Formula & Space group & Functional & Remark & Total magnetic moment [μB per formula unit] \\
\hline
CaCuN & P4$_2$/mmc & r2SCAN & - & 0.00 \\
Li$_5$BrCl$_4$ & I4/m & PBE & - & 0.00 \\
RuCoNi & I4mm & r2SCAN & doubtful; another spin order may be lower & 3.00 \\
Ti$_3$RuCd$_2$ & P4/mmm & LDA & - & 0.00 \\
BaZn$_2$O$_3$ & Cmc2$_1$ & r2SCAN & - & 0.00 \\
TiAg & Fd$\bar{3}$m & r2SCAN & another spin order may be lower & 1.88 \\
V$_3$Fe & P4/mmm & r2SCAN & - & 0.17 \\
Sr2ScIrO6 & P21/c & r2SCAN & - & 2.0 \\
Ni$_2$Pd$_3$ & I4/mmm & r2SCAN & - & 2.9 \\
CrAu3 & Pm-3m & rVV10 & - & 4.52 \\
Ba$_2$La$_2$MnO$_6$ & I4/mmm & r2SCAN & another spin order may be lower & 4.40 \\
TlNi(CO$_3$)$_2$ & R$\bar{3}$ & r2SCAN+U & - & 0.00 \\
KZrAsSe & R3m & r2SCAN & - & 0.00 \\
TiRuO4 & I41/a & r2SCAN+U & - & 0.00 \\
V12GaAl3 & Pmmm & r2SCAN & - & 0.00 \\
thorium diphosphate & Pca2$_1$ & r2SCAN & - & 0.00 \\
La$_2$Cr$_4$SiGe$_3$C$_2$ & I4mm & MN15-L & another spin order may be lower & 9.13 \\
Sc$_5$O$_6$ & C2/m & r2SCAN+rVV10 & - & 0.00 \\
K3Ho(PO4)2 & P21/m & r2SCAN & 4f moments left out & 0.00 \\
KAg$_4$Cl$_5$ & I$\bar{4}$ & r2SCAN & - & 0.00 \\
Pb$_3$CuGe$_5$O$_{14}$ & C2/c & r2SCAN & - & 1.00 \\
NiBi$_2$ & C2/m & r2SCAN+rVV10 & - & 0.00 \\
Re2Ni2OsIr & P21/m & r2SCAN & - & 0.00 \\
AgTa$_3$O$_8$ & Ibam & r2SCAN & - & 0.00 \\
Sc$_2$NS & P6$_3$/mmc & r2SCAN & - & 0.00 \\
Cu3CdTi4O12 & Im-3 & B3LYP & in its own antiferromagnetic order & 0.00 \\
TbAgTe2 & P-421m & HSE06 & not the ground state & 6.0 \\
Ni$_6$ZnIn & P$\bar{6}$m2 & PBEsol & another spin order may be lower & 1.70 \\
BaMgNi$_2$ & Pmma & r2SCAN & the magnetic order is undecided & 0.27 \\
LiMoN$_2$ & R3m & r2SCAN & the magnetic order is undecided & 0.31 \\
Ag$_2$BiCuSe$_4$ & I$\bar{4}$2m & r2SCAN+rVV10 & - & 0.00 \\
ZnHf$_2$N$_3$ & R3m & PBEsol & - & 0.00 \\